hybrid DFT (HSE06) run on Li4Zn4As3P (space group Cm, No. 8) finished: unit cell volume = 394.0 Å³, number of formula units Z = 2, volume per atom = 16.41 Å³
DFT (PBEsol) run on VWSi4 (space group C2/m, No. 12) finished: unit cell volume (Z = 2) = 155.5 Å³
DFT (r2SCAN) run on RbAlH4 (space group I4_1/amd, No. 141) finished: unit cell volume = 401.8 Å³, number of formula units Z = 4
DFT (r2SCAN) run on TiVBe2Si2 (space group P-3m1) finished: unit cell volume = 71.64 Å³, number of formula units Z = 1
DFT (r2SCAN) run on KAgZn2F6 (space group P4/mmm, No. 123) finished: unit cell volume (Z = 1) = 129.5 Å³
PBE+D4 run on CdCaAsCl (space group P-6m2, No. 187) finished: unit cell volume (Z = 1) = 114.5 Å³, volume per atom = 28.63 Å³
r2SCAN+rVV10 run on ZrTe4 (space group P4/mcc) finished: unit cell volume = 315.1 Å³, number of formula units Z = 2
r2SCAN+D3(BJ)-ATM run on LaYO3 (space group P-3m1, No. 164) finished: unit cell volume (10 atoms) = 148.8 Å³, volume per atom = 14.88 Å³
HSE12s run on La3Pt2AuIn3 (space group P-62m, No. 189) finished: unit cell volume = 220.0 Å³, number of formula units Z = 1, volume per atom = 24.44 Å³
PET-OMat-S (machine-learned potential) run on wolframite NiWO4 finished: unit cell volume = 134.5 Å³, number of atoms in the cell = 12
DFT (PBEsol) run on CrZrTaC3 (space group Imm2, No. 44) finished: unit cell volume (12 atoms) = 130.1 Å³
LC-ωPBE run on BaSrSn (space group F-43m) finished: unit cell volume (12 atoms) = 549.2 Å³, volume per atom = 45.77 Å³